DFT results

| crystal | space group | theory | remark | magnetic moment [μB/formula unit] |
|---|---|---|---|---|
| strontium manganese fluoride SrMnF4 | Cmcm | r2SCAN+U | - | 0.00 |
| lanthanum rhodium oxide La5Rh2O12 | C2/m | r2SCAN | - | 0.00 |
| PbZn16Ge8Si7N32 | P1 | r2SCANh | - | 0.00 |
| cesium barium molybdenum fluoride CsBa2MoF8 | P2/m | r2SCAN+U | - | 0.00 |
| calcium tin nitride CaSn2N2 | P-3m1 | optB86b-vdW | - | 0.00 |
| intermetallic Ti5Sn | P-62m | r2SCAN | - | 0.43 |
| Cu3SiTe3 | P-31m | r2SCAN | - | 0.00 |
| BaTh2Sb4Te2 | I4/mmm | r2SCAN+rVV10 | - | 0.00 |
| potassium lithium manganese oxide K2Li3MnO4 | I41/acd | r2SCANh | - | 0.00 |
| strontium mercury chromium sulfide Sr2HgCrS4 | P4/mmm | PBE | - | 0.00 |
| Ge2Sb4Te3 | P-3m1 | r2SCAN+D4 | - | 0.00 |
| Sc2Co3In | P63/mmc | PBEsol | doubtful | 2.03 |
| potassium nitride KN3 | P4/mmm | r2SCAN | - | 0.00 |
| Na3AgBr4 | Pm-3m | r2SCAN+rVV10 | - | 0.00 |
| manganese carbide Mn4C | Pm-3m | r2SCAN | - | 12.34 |
| strontium rhodium zirconium oxide Sr2RhZrO6 | Fm-3m | r2SCAN | - | 1.0 |
| pyrite-type NiSe2 | Pa-3 | HSE06+D3 | D3 may have made this false; in its own antiferromagnetic order | 0.00 |
| cesium silver neptunium iodide Cs2AgNpI6 | P-3m1 | r2SCAN+rVV10 | - | 4.0 |
| cesium copper oxide CsCu3O2 | P-3m1 | r2SCAN+U | - | 0.00 |
| Zr2Nb7Cu | R-3m | r2SCAN | - | 0.00 |
| Sb2O3 | P63 | PBE | - | 0.00 |
| sodium silicide NaSi6 | Cmcm | r2SCAN | - | 0.00 |
| zirconium niobium oxide ZrNbO4 | C2/m | r2SCANh | - | 0.00 |
| intermetallic HfZnAl | Imma | r2SCAN | the magnetic order is undecided | 0.00 |